* Lu5ScRu4Al2 (I4/mmm): OFR2 (remark: doubtful: it includes the strain energy of another functional's geometry) formation energy per atom -0.5 eV/atom